With r2SCAN with spin–orbit coupling, we obtain for hole carriers in orthorhombic BaCu<sub>2</sub>SiTe<sub>4</sub> [I222] (remark: The undoped crystal's own electrons and holes change the coefficient by 10 μV/K or more up to 10¹⁹ per cm³ at 300 K, up to 10¹⁹ at 600 K and up to 10²⁰ at 900 K, and the second set's often at heavier doping and lower temperature too. Those values, of which some even have their sign reversed, hang on the gap, and on giving electrons and holes the same relaxation time. r2SCAN usually makes a gap too narrow. HSE06 gives these bands a gap of 0.59 eV) a maximum power factor divided by relaxation time at 300 K of 3.0 ×10¹⁰ W/(m K² s), a maximum power factor divided by relaxation time at 600 K of 7.8 ×10¹⁰ W/(m K² s) and a maximum power factor divided by relaxation time at 900 K of 12 ×10¹⁰ W/(m K² s).

Calculations on electrons in Sn4Te3Se [Cmmm] with r2SCAN with spin–orbit coupling (remark: The undoped crystal's own electrons and holes change the coefficient by 10 μV/K or more up to 10¹⁹ per cm³ at 300 K, up to 10²⁰ at 600 K and up to 10²⁰ at 900 K, and the second set's often at heavier doping and lower temperature too. Those values, of which some even have their sign reversed, hang on the overlap, and on giving electrons and holes the same relaxation time. r2SCAN can close a real gap. HSE06 gives these bands no gap) yield a maximum power factor divided by relaxation time at 300 K of 19 ×10¹⁰ W/(m K² s), a maximum power factor divided by relaxation time at 600 K of 70 ×10¹⁰ W/(m K² s) and a maximum power factor divided by relaxation time at 900 K of 130 ×10¹⁰ W/(m K² s).

With HSE06 with spin–orbit coupling, we obtain for hole carriers in rhombohedral KScS<sub>2</sub> [R-3m] a maximum power factor divided by relaxation time at 300 K of 11 ×10¹⁰ W/(m K² s), a maximum power factor divided by relaxation time at 600 K of 26 ×10¹⁰ W/(m K² s) and a maximum power factor divided by relaxation time at 900 K of 39 ×10¹⁰ W/(m K² s).

Calculations on holes in Ag2GaAlSe4 [I-4] with r2SCAN with spin–orbit coupling yield a maximum power factor per unit relaxation time (PF/τ) for Seebeck magnitudes ≥ 100 μV/K at 300 K of 14 ×10¹⁰ W/(m K² s).

With r2SCAN with spin–orbit coupling, we obtain for conduction-band electrons in monoclinic Ag<sub>2</sub>MgP<sub>2</sub>S<sub>6</sub> [C2/c] a maximum power factor divided by relaxation time at 300 K of 8.5 ×10¹⁰ W/(m K² s), a maximum power factor divided by relaxation time at 600 K of 19 ×10¹⁰ W/(m K² s) and a maximum power factor divided by relaxation time at 900 K of 30 ×10¹⁰ W/(m K² s).

With r2SCAN with spin–orbit coupling, we obtain for conduction-band electrons in rhombohedral Sr<sub>3</sub>MgPtO<sub>6</sub> [R-3c] (remark: The electrons are so heavy that they may hop rather than move in bands, which the calculation assumes) a maximum power factor divided by relaxation time at 300 K of 14 ×10¹⁰ W/(m K² s), a maximum power factor divided by relaxation time at 600 K of 19 ×10¹⁰ W/(m K² s) and a maximum power factor divided by relaxation time at 900 K of 18 ×10¹⁰ W/(m K² s).

With r2SCAN with spin–orbit coupling, we obtain for hole carriers in trigonal Ag<sub>2</sub>TiF<sub>6</sub> [P-31m] (remark: The holes are so heavy that they may hop rather than move in bands, which the calculation assumes) a maximum power factor divided by relaxation time at 300 K of 14 ×10¹⁰ W/(m K² s), a maximum power factor divided by relaxation time at 600 K of 12 ×10¹⁰ W/(m K² s) and a maximum power factor divided by relaxation time at 900 K of 10 ×10¹⁰ W/(m K² s).

Calculations on holes in Tl2HgGeTe4 [I-42m] with r2SCAN with spin–orbit coupling (remark: The undoped crystal's own electrons and holes change the coefficient by 10 μV/K or more up to 10¹⁹ per cm³ at 300 K, up to 10²⁰ at 600 K and up to 10²⁰ at 900 K, and the second set's often at heavier doping and lower temperature too. Those values, of which some even have their sign reversed, hang on the gap, and on giving electrons and holes the same relaxation time. r2SCAN usually makes a gap too narrow. HSE06 gives these bands a gap of 0.32 eV) yield a maximum power factor divided by relaxation time at 300 K of 5.3 ×10¹⁰ W/(m K² s), a maximum power factor divided by relaxation time at 600 K of 13 ×10¹⁰ W/(m K² s) and a maximum power factor divided by relaxation time at 900 K of 22 ×10¹⁰ W/(m K² s).